Computed values

Q: What does PET-MAD-S 1.6 (machine-learned potential) give for WTiO4 in Pmn21?
A: The unit-cell volume (Z = 2) is 129.4 Å³.

Task: estimate the DFT (PBEsol) result for RuSn4P4 in P1.
Answer: unit cell volume 195.4 Å³ and number of formula units Z 1